DFT results

Task: estimate the r2SCAN+D3(BJ) result for Mg2CdI6 (C2/m).
Answer: cell volume 632.7 Å³ and number of atoms in the cell 18